{"formula": "Fe3B4", "sg": "Immm", "case": "(010) surface, 7.4 Å film", "xc": "DFT-PBEsol", "average nearest-neighbor distance ⟨dNN⟩ [Å]": 1.870, "slab thickness d between the centres of the outermost atoms [Å]": 6.002, "shortest interatomic distance [Å]": 1.659}
{"formula": "Au₂CuSn₄(1 1 0) surface", "sg": "#12", "case": "11.6 Å film", "xc": "DFT-r2SCAN", "average nearest-neighbor distance ⟨dNN⟩ [Å]": 2.665, "slab thickness d between the centres of the outermost atoms [Å]": 10.71, "shortest interatomic distance [Å]": 2.607}
{"formula": "BaCa₂NP", "sg": "#123", "case": "on the lattice of SrCa2NP", "xc": "DFT-r2SCAN", "average nearest-neighbor distance ⟨dNN⟩ [Å]": 2.595, "average of the 2 shortest interatomic distances from the Ba site [Å]": 2.519}
{"formula": "FePt4Pd", "sg": "P4/mmm", "case": "spins 120° spiral", "xc": "DFT-PBEsol", "average nearest-neighbor distance ⟨dNN⟩ [Å]": 2.674}